Simulation summary

Formula & Symmetry & Method & Field gradient Vzz (Ca) [×10²¹ V/m²] & Field gradient's asymmetry (Ca) & Quadrupole coupling size (Ca) [MHz] & Highest NQR line (Ca) [MHz] & Field gradient Vzz (Mg) [×10²¹ V/m²] & Field gradient's asymmetry (Mg) \\
\hline
CaMgZn$_{2}$Ga$_{2}$ & P$\bar{3}$m1, no. 164 & DFT (r2SCAN) & -0.06 & 0.00 & 0.062 & 0.013 & 0.14 & 0.00 \\